DFT results

According to HSEsol, rhombohedral BiTlF$_{6}$ (space group #148) has an electron effective mass of 0.65 mₑ.
According to r²SCAN, monoclinic BaAu$_{11}$In (space group #12) has a maximum ρλ over the transport axes of 24.4 ×10⁻¹⁶ Ω m².
At the r2SCAN+rVV10 level, amorphous Ge28Sb16Te56 (remark: a learned potential made the glass) shows a mass density (ρ) of 5.675 g cm⁻³, a Young modulus of 23.605 GPa, a mean coordination of 2.856, a mean nearest-neighbour bond distance of 2.795 angstrom and a formation energy E$_{f}$ of 0.043 eV/atom.
According to HSE06, orthorhombic ZnGaPS (space group #31) has a calculated minimum vertical gap between the valence and conduction bands of 2.85 eV and a calculated band gap with SOC of 2.84 eV.
At the r2SCAN+rVV10 level, R$\bar{3}$m MoB$_{2}$(10$\bar{1}$1) deposited on P4/nmm InBi(001) shows an ideal work of separation (W$_{sep}$) of 2.10 J/m^2, a shortest interfacial contact distance of 2.37 angstrom and a ΔΦ (MoB$_{2}$ relative to InBi) of 0.000689 eV.
According to r²SCAN, pyrite iron disulfide (space group #205) has a max. phonon frequency of 461 cm-1, an average phonon frequency ⟨ω⟩ of 327 cm-1, a T$_{D}$ derived from the average phonon frequency of 627 K, a largest phonon DOS gap of 0 cm-1, a zero-point vibrational energy (ZPVE) of 60.8 meV atom⁻¹ and a constant-volume specific heat capacity at 298 K of 0.505 kJ/(kg K). When it is measured, the Debye temperature is 645 K (pyrite, calorimetric).
At the rMGGAC level, orthorhombic CrWB$_{8}$ (space group #31) (2/2 superlattice) shows a DOS near E$_{F}$ (about ±0.4 eV) of 0.117 states/eV per atom.
According to G0W0@r2SCAN, Ca2P2Se6 (space group P21/c) has a calculated fundamental band gap from G₀W₀ of 3.65 eV.